Calculated properties

compound	space group	method	result
MoCrB	Pnma, no. 62	r2SCAN	cell volume V 127.8 Å³; number of formula units Z 4
Sr2CaCo3Si6	C2/m, no. 12	vdW-DF3-opt2	unit cell volume 430.7 Å³; number of formula units Z 2
NbInSn	Cmce, no. 64	r2SCAN	volume of the unit cell 1105 Å³; number of formula units Z 16
HfZrTi2O8	P-4m2, no. 115	PBEsol	volume of the conventional unit cell 152.0 Å³; number of formula units Z 1
Ba3Al2Si2	Immm, no. 71	vdW-DF-C09	conventional cell volume 426.0 Å³; number of atoms in the cell 14
Sc5YN6	P-3m1, no. 164	PET-OMAD-S (machine-learned potential)	unit cell volume 139.8 Å³; number of atoms in the cell 12
Cu2AlGa3O8	R-3m	HSE06	unit cell volume (hexagonal axes, 42 atoms) 424.6 Å³
CaO2	I4/mmm, no. 139	HSE06	cell volume (Z = 2) 73.38 Å³
Ta10CoRh	I4/mmm, no. 139	HSE06	unit cell volume 408.0 Å³; number of formula units Z 2; volume per atom 17.00 Å³
BaAlH5	Pna21, no. 33	r2SCAN	conventional cell volume 328.2 Å³; number of atoms in the cell 28; volume per atom 11.72 Å³
Cu2S	P43212, no. 96	r2SCAN	unit cell volume 174.7 Å³; number of atoms in the cell 12; volume per atom 14.56 Å³
ThCoSi3	I4mm, no. 107	r2SCAN	unit cell volume 163.2 Å³; number of atoms in the cell 10; volume per atom 16.32 Å³
Fe2Mo3O8	P63mc, no. 186	r2SCAN+U	conventional cell volume 293.0 Å³; number of formula units Z 2
CrW2CN2	Amm2, no. 38	PET-OMat-S (machine-learned potential)	conventional cell volume 117.5 Å³; number of atoms in the cell 12
Fe6Pd3PtNi4	P1, no. 1	MACE-MPA-0 (machine-learned potential)	volume of the conventional unit cell (14 atoms) 181.1 Å³
In2Si5	R-3m, no. 166	LDA	volume of the conventional unit cell (hexagonal axes, 21 atoms) 391.3 Å³